| crystal | symmetry | method | unit-cell volume [Å³] | number of formula units Z | volume per atom [Å³] |
|---|---|---|---|---|---|
| Heusler Pd2HfAl | Fm-3m | r2SCAN meta-GGA | 260.8 | 4 | 16.30 |